First-principles data

crystal & method & remark & film k-value (static, out-of-plane) \\
\hline
R$\bar{3}$c Al$_2$O$_3$ (0001) deposited on Im$\bar{3}$m Ta (111) & r²SCAN+rVV10 & this method missed its lab check & 11.3 \\